{"formula": "monoclinic Ta-W compound Ta3W", "sg": "P2/m, #10", "xc": "r2SCAN meta-GGA", "calculated band gap in the presence of spin-orbit coupling [eV]": 0.00}
{"formula": "orthorhombic Hf-Ta-In compound Hf6TaIn5", "sg": "Cmmm, #65", "xc": "r2SCAN meta-GGA", "calculated band gap in the presence of spin-orbit coupling [eV]": 0.00}
{"formula": "tetragonal Ta-Pt-Be compound TaPt4Be3", "sg": "P4/mmm, #123", "xc": "r2SCAN meta-GGA", "calculated band gap in the presence of spin-orbit coupling [eV]": 0.00}
{"formula": "rhombohedral titanium disulfide", "sg": "R-3m, #166", "xc": "HSE06 hybrid DFT", "calculated band gap in the presence of spin-orbit coupling [eV]": 0.61, "measured": "TiS2 (C6, P-3m1): optical gap = 0.7 eV (298 K, Ti1+xS2, x near 0)"}
{"formula": "tetragonal Fr2CrBr4 (francium chromium bromide)", "sg": "I4/mmm, #139", "xc": "r²SCAN+U+rVV10", "calculated band gap in the presence of spin-orbit coupling [eV]": 0.00}
{"formula": "monoclinic Cu2ScTe3 (copper scandium telluride)", "sg": "P21/m, #11", "xc": "HSE06 hybrid DFT", "calculated band gap in the presence of spin-orbit coupling [eV]": 0.00}
{"formula": "tetragonal Cr2Pt9Ge (chromium platinum germanide)", "sg": "P4/mmm, #123", "xc": "r2SCAN meta-GGA", "calculated band gap in the presence of spin-orbit coupling [eV]": 0.00}
{"formula": "triclinic Bi2Mg7Be16Te23 (bismuth magnesium beryllium telluride)", "sg": "P1, #1", "xc": "HSEsol", "calculated band gap in the presence of spin-orbit coupling [eV]": 0.66, "ρ [g cm⁻³]": 4.96, "formation energy with respect to competing phases [meV atom⁻¹]": 106}
{"formula": "Mg12AsTe10Br", "sg": "P-42m", "xc": "HSE06 hybrid DFT", "calculated band gap in the presence of spin-orbit coupling [eV]": 2.76}
{"formula": "Sc4Zr3TaN8", "sg": "R-3m", "xc": "r2SCAN meta-GGA", "calculated band gap in the presence of spin-orbit coupling [eV]": 0.00}
{"formula": "GaSe1−xSx (x = 0.75)", "sg": "P63/mmc, #194", "case": "disordered solid solution", "xc": "HSE06 hybrid DFT", "calculated band gap in the presence of spin-orbit coupling [eV]": 2.23, "calculated minimum vertical gap between the valence and conduction bands [eV]": 2.54, "calculated bowing parameter b of the energy gap [eV]": -0.02}
{"formula": "tetragonal Rh-Zn-Sn compound Rh5Zn2Sn", "sg": "I4/mmm, #139", "xc": "r2SCAN meta-GGA", "calculated band gap in the presence of spin-orbit coupling [eV]": 0.00}
{"formula": "orthorhombic TeSeBr", "sg": "Cmcm, #63", "xc": "r²SCAN+rVV10", "calculated band gap in the presence of spin-orbit coupling [eV]": 0.00}
{"formula": "MgxZn1−xSiP2 (x = 0.875)", "sg": "I-42d, #122", "case": "disordered solid solution", "xc": "HSE06 hybrid DFT", "calculated band gap in the presence of spin-orbit coupling [eV]": 2.00, "calculated bowing parameter b of the energy gap [eV]": -0.08}
{"formula": "WCrAl2", "sg": "F-43m", "xc": "HSE06 hybrid DFT", "calculated band gap in the presence of spin-orbit coupling [eV]": 0.00}
{"formula": "ZnSnxGe1−xP2 (x = 0.625)", "sg": "I-42d, #122", "case": "disordered solid solution", "xc": "HSE06 hybrid DFT", "calculated band gap in the presence of spin-orbit coupling [eV]": 1.74}
{"formula": "cubic Ba-Pd-Sn compound BaPdSn", "sg": "P213, #198", "xc": "HSE06 hybrid DFT", "calculated band gap in the presence of spin-orbit coupling [eV]": 0.00}
{"formula": "tetragonal La2PdPt3Sb4 (lanthanum palladium platinum antimonide)", "sg": "P-4m2, #115", "xc": "HSE06 hybrid DFT", "calculated band gap in the presence of spin-orbit coupling [eV]": 0.00}
{"formula": "hexagonal Ho-Tl compound Ho5Tl3", "sg": "P63/mcm, #193", "xc": "r2SCAN meta-GGA", "remark": "4f levels left out", "calculated band gap in the presence of spin-orbit coupling [eV]": 0.00}
{"formula": "rhombohedral K4Ce3PaS8 (potassium cerium protactinium sulfide)", "sg": "R-3m, #166", "xc": "r²SCAN+rVV10", "calculated band gap in the presence of spin-orbit coupling [eV]": 0.00}
{"formula": "monoclinic In2SnTe2 (indium tin telluride)", "sg": "C2/m, #12", "xc": "r²SCAN+rVV10", "calculated band gap in the presence of spin-orbit coupling [eV]": 0.00}
{"formula": "orthorhombic Ta-Nb-Al compound TaNb6Al", "sg": "Cmmm, #65", "xc": "r2SCAN meta-GGA", "calculated band gap in the presence of spin-orbit coupling [eV]": 0.00}
{"formula": "Al31Sn2Sb15As16", "sg": "P1", "xc": "HSEsol", "calculated band gap in the presence of spin-orbit coupling [eV]": 1.28, "ρ [g cm⁻³]": 4.15, "formation energy with respect to competing phases [meV atom⁻¹]": 41}
{"formula": "orthorhombic LiLaPu2N4 (lithium lanthanum plutonium nitride)", "sg": "Cmcm, #63", "xc": "r2SCAN meta-GGA", "calculated band gap in the presence of spin-orbit coupling [eV]": 0.00}
{"formula": "orthorhombic Au-Al compound Au3Al", "sg": "Pmmn, #59", "xc": "r2SCAN meta-GGA", "calculated band gap in the presence of spin-orbit coupling [eV]": 0.00}
{"formula": "hexagonal LaPtGe (lanthanum platinum germanide)", "sg": "P-6m2, #187", "xc": "r2SCAN meta-GGA", "calculated band gap in the presence of spin-orbit coupling [eV]": 0.00, "measured": "LaPtGe (tI12 (LaPtSi type), I41md): band gap = 0 eV (a metal, no gap)"}
{"formula": "triclinic In16Sr15GeO40", "sg": "P1, #1", "xc": "r²SCANh", "calculated band gap in the presence of spin-orbit coupling [eV]": 2.22, "ρ [g cm⁻³]": 5.73, "formation energy with respect to competing phases [meV atom⁻¹]": 86}
{"formula": "La2Co2SnSi", "sg": "P4mm", "xc": "r2SCAN meta-GGA", "calculated band gap in the presence of spin-orbit coupling [eV]": 0.00}
{"formula": "ScHfZn6", "sg": "Amm2", "xc": "r2SCAN meta-GGA", "calculated band gap in the presence of spin-orbit coupling [eV]": 0.00}
{"formula": "CuAl(Te1−xSx)2 (x = 0.104)", "sg": "I-42d, #122", "case": "disordered solid solution", "xc": "HSE06 hybrid DFT", "calculated band gap in the presence of spin-orbit coupling [eV]": 1.97, "calculated bowing parameter b of the energy gap [eV]": 2.87, "SOC-corrected bandgap bowing parameter [eV]": 2.72}
{"formula": "tetragonal BiMnOsO6 (bismuth manganese osmium oxide)", "sg": "P42nm, #102", "xc": "r²SCAN+U", "calculated band gap in the presence of spin-orbit coupling [eV]": 0.00}
{"formula": "tetragonal LaMgAuGe2 (lanthanum magnesium gold germanide)", "sg": "I-4m2, #119", "xc": "r2SCAN meta-GGA", "calculated band gap in the presence of spin-orbit coupling [eV]": 0.00}